Computed values

Calculations on electrons in Zr3Sn2S8 (C2/m) with r2SCAN + SOC (remark: The undoped crystal's own electrons and holes change the coefficient by 10 μV/K or more up to 10¹⁸ per cm³ at 600 K and up to 10¹⁹ at 900 K, and the second set's often at heavier doping and lower temperature too. Those values hang on the gap, and on giving electrons and holes the same relaxation time. r2SCAN usually makes a gap too narrow. HSE06 gives these bands a gap of 1.03 eV) yield a maximum S²σ/τ at room temperature for abs(S) ≥ 100 μV/K of 5.9 ×10¹⁰ W/(m K² s).
Calculations on p-type carriers in ordered Ba1.5Sr0.5Sn (Ibam) with HSE06 + SOC yield a maximum S²σ/τ at room temperature for abs(S) ≥ 100 μV/K of 2.4 ×10¹⁰ W/(m K² s) and a maximum S²σ/τ at 600 K for abs(S) ≥ 100 μV/K of 13 ×10¹⁰ W/(m K² s).
Calculations on p-type carriers in ramsdellite TiO2 (Pnma) with HSE06 + SOC yield a maximum S²σ/τ at room temperature of 11 ×10¹⁰ W/(m K² s), a maximum S²σ/τ at 600 K of 31 ×10¹⁰ W/(m K² s) and a maximum S²σ/τ at 900 K of 48 ×10¹⁰ W/(m K² s).
With HSE06 + SOC, we obtain for holes in ZnPtF6 (R-3) (remark: The holes are so heavy that they may hop rather than move in bands, which the calculation assumes) a maximum S²σ/τ at room temperature of 9.6 ×10¹⁰ W/(m K² s), a maximum S²σ/τ at 600 K of 6.3 ×10¹⁰ W/(m K² s) and a maximum S²σ/τ at 900 K of 4.5 ×10¹⁰ W/(m K² s).
Calculations on electrons as charge carriers in tetragonal BaO2 with r2SCAN + SOC yield a maximum S²σ/τ at room temperature of 4.0 ×10¹⁰ W/(m K² s), a maximum S²σ/τ at 600 K of 11 ×10¹⁰ W/(m K² s) and a maximum S²σ/τ at 900 K of 21 ×10¹⁰ W/(m K² s).
Calculations on electrons in AgNb(PO4)2 (C2/m) with HSE06 + SOC yield a maximum S²σ/τ at room temperature of 12 ×10¹⁰ W/(m K² s), a maximum S²σ/τ at 600 K of 25 ×10¹⁰ W/(m K² s) and a maximum S²σ/τ at 900 K of 31 ×10¹⁰ W/(m K² s).
Calculations on holes in Rb3CuO2 (P21/c) with r2SCAN + SOC (remark: The undoped crystal's own electrons and holes change the coefficient by 10 μV/K or more up to 10¹⁸ per cm³ at 900 K, and the second set's often at heavier doping and lower temperature too. Those values hang on the gap, and on giving electrons and holes the same relaxation time. r2SCAN usually makes a gap too narrow. HSE06 gives these bands a gap of 3.05 eV; The holes are so heavy that they may hop rather than move in bands, which the calculation assumes) yield a maximum S²σ/τ at room temperature of 1.2 ×10¹⁰ W/(m K² s), a maximum S²σ/τ at 600 K of 1.2 ×10¹⁰ W/(m K² s) and a maximum S²σ/τ at 900 K of 1.0 ×10¹⁰ W/(m K² s).
With r2SCAN + SOC, we obtain for electrons as charge carriers in zircon-type ScAsO4 (I41/amd) a maximum S²σ/τ at room temperature of 6.2 ×10¹⁰ W/(m K² s), a maximum S²σ/τ at 600 K of 20 ×10¹⁰ W/(m K² s) and a maximum S²σ/τ at 900 K of 36 ×10¹⁰ W/(m K² s).
Calculations on p-type carriers in La4N2Te2S (C2/m) with HSE06 + SOC yield a maximum S²σ/τ at room temperature for abs(S) ≥ 100 μV/K of 5.3 ×10¹⁰ W/(m K² s).
Calculations on electrons in Cs2AgTaS4 (Fddd) with r2SCAN + SOC yield a maximum S²σ/τ at room temperature of 7.7 ×10¹⁰ W/(m K² s), a maximum S²σ/τ at 600 K of 10 ×10¹⁰ W/(m K² s) and a maximum S²σ/τ at 900 K of 11 ×10¹⁰ W/(m K² s).
With HSE06 + SOC, we obtain for electrons in ZnTa2O6 (Imm2) a maximum S²σ/τ at room temperature of 22 ×10¹⁰ W/(m K² s), a maximum S²σ/τ at 600 K of 45 ×10¹⁰ W/(m K² s) and a maximum S²σ/τ at 900 K of 64 ×10¹⁰ W/(m K² s).
Calculations on p-type carriers in C6H15NO8 (P21) with HSE06 + SOC (remark: The holes are so heavy that they may hop rather than move in bands, which the calculation assumes) yield a maximum S²σ/τ at room temperature of 9.8 ×10¹⁰ W/(m K² s), a maximum S²σ/τ at 600 K of 7.8 ×10¹⁰ W/(m K² s) and a maximum S²σ/τ at 900 K of 6.6 ×10¹⁰ W/(m K² s).